Computed values

- chromic phosphate (No. 62): HSE06 hybrid DFT calculated smallest valence-to-conduction band separation at the same k-point 4.46 eV
- Ni2AuSn4 (R-3m): r2SCAN meta-GGA B0 101 GPa
- MgO5SiTi (No. 9): r2SCAN meta-GGA spontaneous polarization 28.7 μC cm⁻², upper-bound estimate of the polarization reversal barrier Eb 10.5 meV per atom, upper limit on the depth of the polar energy well 0.0 meV per atom, intrinsic coercive field Ec (upper bound) 22.8 MV/cm, nonpolar reference energy per atom above the polar state 0.0 meV per atom
- CaSc3Ga4 (P4/mmm): r2SCAN meta-GGA rigidity modulus 37.1 GPa, elastic modulus 94.8 GPa, transverse contraction ratio 0.28, density 4.76 g/cc, K 71.2 GPa, universal elastic anisotropy (AU) 3.3
- MnAs2 (C2/m): r2SCAN meta-GGA Vzz at the Mn nucleus -2.46 ×10²¹ V/m², manganese electric field gradient (EFG) asymmetry parameter 0.29, absolute value of eQV_zz/h at the manganese nucleus 19.7 MHz, highest nuclear quadrupole resonance frequency of manganese 5.81 MHz
- Co6SbSc12 (No. 204): r2SCAN meta-GGA elastic constant C11 126 GPa, elastic constant C12 54.6 GPa, elastic constant C44 43.3 GPa
- F5LaSr (No. 15): AM05 (remark: doubtful: it includes the strain energy of another functional's geometry) ΔEf -4.06 eV per atom
- SrPdGe (P21/c): r2SCAN meta-GGA B0 52 GPa
- CuHgO8Pu2 (No. 6): r2SCAN meta-GGA electron effective mass mn* (density of states) 10 m0, effective density of states at the conduction band edge at 300 K 8.3e+20 cm^-3, separation between the lowest conduction band and the next one of the same spin 0.15 eV, hole eff. mass 7.7 m0, valence-band density-of-states effective mass 12 m0, effective density of states in the valence band at 300 K 1.1e+21 cm^-3
- BaLa3O12Ti4 (No. 1): r2SCAN+U upper limit of the phonon spectrum 681 cm⁻¹, zone-center wavenumber νLO of the highest longitudinal mode 681 cm⁻¹, mean vibrational frequency 312 cm⁻¹, Debye temperature from the mean phonon frequency 599 K, widest phononic band gap 71 cm⁻¹, zero-point vibrational energy (ZPVE) 58.1 meV per atom
- Ba3Sr4O7 (Immm): HSE06 hybrid DFT calculated energy band gap 3.84 eV
- Ruddlesden-Popper F7K3Zn2: r2SCAN meta-GGA cv at 298 K 0.711 J g⁻¹ K⁻¹
- La2MnSnSe5 (Cmc21): r2SCAN+rVV10 shifted to the HSE06 gap na(589 nm) 3.90, nb(589 nm) 3.77, refractive index at 589 nm for light polarized along c 3.87
- Ni3Ti (No. 59), at p = 5 GPa: MS-PBEl (remark: doubtful: the average over energy may be far from the value at the Fermi level itself, and can even change the other way) near-Fermi-level density of states (DOS, window half-width ≈ 0.2 eV) 0.463 states/eV per atom
- Ca2LaO6Ta (No. 148): r2SCAN meta-GGA r²SCAN energy gap without spin-orbit interaction 4.31 eV
- defect chalcopyrite cadmium gallium telluride: r2SCAN+rVV10 and r2SCAN (remark: signs depend on the cell's orientation) piezoelectric charge coefficient d14 3.7 pC/N, piezoelectric charge coefficient d15 0.2 pC/N, piezoelectric charge coefficient d31 0.9 pC/N, piezoelectric charge coefficient d36 4.9 pC/N
- Ag8Ge (No. 139): DFT (PBEsol) calculated energy band gap 0.00 eV
- AgBaScSe3 (No. 63): r2SCAN meta-GGA lowest zone-center optical phonon frequency (negative if imaginary) 43.20 cm⁻¹
- RbCN (Pmmn): HSE06 hybrid DFT ΔEf -0.29 eV per atom; vs measured: RbCN (Fm-3m): formation enthalpy -117 kJ/mol (298.15 K)
- Al2Sc2Zn (No. 127): r2SCAN meta-GGA spectral width of the hyperbolic regime 0.00 eV, mean imaginary part of the interband dielectric function from 800 to 2500 nm 34
- La3HfBi5 (P63/mcm): r2SCAN+rVV10 minimum Hf–Bi interatomic distance 3.01 Å, first-neighbor distance r(Bi–Bi) 3.25 Å, minimum La–Bi interatomic distance 3.31 Å
- O8TiZr3 (No. 121), Cr-for-Ti substitution (Cr_Ti): r2SCAN, against HSE06's band edges donor ionization energy ΔED from the conduction band edge 3.10 eV, acceptor ionization energy 2.96 eV, distance of the deepest charge transition level from the closer band edge 2.17 eV
- MnCrAsO6 (P42nm): r2SCAN+U phonon contribution to the Helmholtz free energy (T = 50 K) 84 meV per atom, phonon contribution to the Helmholtz free energy (T = 100 K) 83 meV per atom, phonon contribution to the Helmholtz free energy (T = 200 K) 79 meV per atom, phonon contribution to the Helmholtz free energy (T = 298 K) 68 meV per atom, phonon contribution to the Helmholtz free energy (T = 600 K) 4 meV per atom, phonon contribution to the Helmholtz free energy (T = 1000 K) -135 meV per atom
- O6SbTiY (No. 149): r2SCAN meta-GGA occupation n_4d per Y atom 1.0, DOS-weighted average of E − E_VBM over occupied Y 4d states -2.51 eV, occupation n_3d per Ti atom 1.9, DOS-weighted average of E − E_VBM over occupied Ti 3d states -2.78 eV, occupation n_5s per Sb atom 0.6, DOS-weighted average of E − E_VBM over occupied Sb 5s states -7.24 eV
- AlMo4 (No. 87): r2SCAN meta-GGA CIELAB lightness L* 83, CIE 1976 a* coordinate -1, colour coordinate b* 3, CIELAB chroma 3
- cesium beryllium borate fluoride (No. 155), at 300 kelvin: r2SCAN meta-GGA phonon frequency at 50% of cumulative κ_lat (grain size 100 nm) 265 cm⁻¹, phonon frequency at 90% of cumulative κ_lat (grain size 100 nm) 572 cm⁻¹
- AlO6PtTa (No. 102): r2SCAN meta-GGA energy above the convex hull 28 meV per atom, atomization energy per atom 6.13 eV per atom, density 8.77 g/cc, SOC-corrected formation energy -2.330 eV per atom
- CaIr2O6 (No. 162), neutral vacancy on the Ca sublattice (V_Ca), Ca-rich: r2SCAN meta-GGA formation energy before geometry optimization 9.22 eV, change in total magnetization 2 μB
- GeSiO4 (Cmmm), -0.8% biaxial strain in the (010) plane: DFT (PBEsol) mean atomic volume 8.5 Å³/atom
- As4HfNi3PdTi2 (No. 6): r2SCAN meta-GGA Drude plasma frequency 0.85 eV, root mean square (RMS) electron velocity on the Fermi surface 1.67 ×10⁵ m/s, λ × ρ0 124 ×10⁻¹⁶ Ω m², minimum plasma frequency 0.60 eV, maximum plasma frequency 1.06 eV, product of resistivity and electron mean free path along the most favourable axis 83.3 ×10⁻¹⁶ Ω m²
- BeCd2S4Zn (No. 160): r2SCAN meta-GGA ΔEf -0.87 eV per atom
- O12Sr4TiZr3 (No. 2), vacancy on the Zr sublattice (V_Zr), Wyckoff site 1b, x = 0, y = 0, z = 0.5: r2SCAN with HSE06 band edges (remark: further charges may be stable) (-4/0) defect level above the top of the valence band 1.36 eV, (-4/0) defect level below the bottom of the conduction band 2.88 eV